{"formula": "Li5 Na1", "sg": "P-62m", "xc": "LDA", "density of states within about 0.4 eV of the Fermi level [states/eV per atom]": 0.467, "highest zone-centre vibration of the computed cell [cm⁻¹]": 289.1, "energy of mixing from Na and Li in the P63/mmc structure [meV/atom]": 29.44}
{"formula": "Au1 Cs1 Se3 U1", "sg": "Cmcm", "xc": "PBEsol", "density of states within about 0.4 eV of the Fermi level [states/eV per atom]": 1.018, "spin polarisation near the Fermi level [%]": 99.11}
{"formula": "Ni2 P3 Ti4", "sg": "Amm2", "case": "neutral Ti vacancy (VTi) (site 3 of 3), 36-atom cell", "xc": "PBEsol", "density of states within about 0.4 eV of the Fermi level [states/eV per atom]": 0.629}
{"formula": "Ru1 V3 Zr2", "sg": "P63/mmc", "case": "Zr-site Hf (Hf_{Zr}), 1 in 12", "xc": "HSEsol", "density of states within about 0.4 eV of the Fermi level [states/eV per atom]": 0.686}